Simulation summary

Calculations on osmium dioxide (Pbcn) with DFT-r2SCAN yield a volume of the conventional unit cell (12 atoms) of 124.1 Å³. With DFT-PBEsol, we obtain for Sc$_{3}$Ti$_{2}$N$_{3}$O$_{4}$ (Immm) a volume of the unit cell of 266.2 Å³ and a number of formula units Z of 2. With DFT-r2SCAN, we obtain for Ca$_{3}$Y(BO$_{3}$)$_{3}$ (Amm2) a cell volume V (32 atoms) of 388.5 Å³ and a volume per atom of 12.14 Å³. Calculations on CuMo2N3 (P-6m2) with r2SCAN+rVV10 yield a unit cell volume of 63.54 Å³, a number of atoms in the cell of 6 and a volume per atom of 10.59 Å³. With DFT-PBEsol, we obtain for FeCo5 (Cm) a unit cell volume (12 atoms) of 125.6 Å³. Calculations on cubic zinc telluride with PBE+D3 yield a volume of the conventional unit cell of 234.3 Å³ and a number of formula units Z of 4. Calculations on ordered Mg$_{0.5}$Zn$_{0.5}$TaPt$_{2}$ (R$\bar{3}$m) with PET-OMat-S (machine-learned potential) yield a volume of the unit cell (hexagonal axes, 24 atoms) of 392.6 Å³. Calculations on LaPd$_{2}$Pt$_{3}$ (P6/mmm) with DFT-r2SCAN yield a unit cell volume (6 atoms) of 111.1 Å³.